Crystal; Symmetry; System; Method; Remark; Result
AgBaLaSe2Te; Cmcm; -; r²SCAN+rVV10 and r²SCAN; -; "position of the strongest infrared absorption band 120 cm^-1; I_IR of the strongest band 453 km/mol; sum of infrared (IR) band intensities 1120 km/mol; maximum polar LO phonon wavenumber 184 cm^-1"
intermetallic BaNiPtIn2; P4/nmm; -; r2SCAN; -; "Ba 5p orbital occupancy per atom 5.9; barycentre of the filled part of the Ba 5p band referenced to the Fermi energy -13.43 eV; Ni 3d orbital occupancy per atom 9.0; barycentre of the filled part of the Ni 3d band referenced to the Fermi energy -1.35 eV; Pt 5d orbital occupancy per atom 9.2; barycentre of the filled part of the Pt 5d band referenced to the Fermi energy -3.00 eV"
ordered Mg0.125Zn0.875O; P3m1; Al_Mg; r²SCAN with HSE06 band edges; -; "(+1/0) CTL above the VBM 2.77 eV; (+1/0) CTL below the CBM 0.04 eV"
intermetallic Ta3V8Ir; R3m; -; r2SCAN; -; "average QTAIM charge of Ta 0.39 e; average QTAIM charge of V 0.10 e; average QTAIM charge of Ir -1.97 e"
Al2B3P2Sb3; R3m; -; rMS-RPBEl; -; calculated E_g (direct) 1.576 eV
lithium strontium silver oxide (LiSr2AgO4); P4/mmm; -; HSE06; -; calculated bandgap 2.2 eV
HfON glass (38.4 at.% Hf, 31.4 at.% O and 30.2 at.% N); -; -; r²SCAN+rVV10; "a learned potential made the glass; this method failed its lab check; its conductivities tend to be low"; "k_AF (T = 300 K) 0.835 W/(m·K); thermal diffusivity at 300 K 0.340 mm²/s"
C15H12AgN3O3S; P-1; -; r²SCAN+rVV10; -; energy separation between the two highest valence bands 0.01 eV
Al4InP2Sb3; R3m; at 4 GPa; PET-OMat-S (machine-learned potential); -; minimum optical phonon frequency ω_min at the Γ point (imaginary modes negative) 32.53 cm^-1
intermetallic Mg4Pd3Ga; P4/mmm; -; r2SCAN; -; "unscreened intraband plasma energy 6.67 eV; lowest principal unscreened plasma frequency 6.24 eV; first (lowest) plasmon energy 8.45 eV; plasmonic FOM (−Re ε/Im ε) at 633 nm 1.1; solar absorptance of an opaque sample 22 %; luminous transmittance T_lum for a 10 nm thin film 32 %"
C18H13Br3N2O; P-1; -; r²SCAN+rVV10; -; calculated bandgap 2.5 eV
intermetallic Mo5Pt4; I4/mmm; -; r2SCAN; -; "real permittivity ε′ at 633 nm -6.6; ε″(633 nm) 33"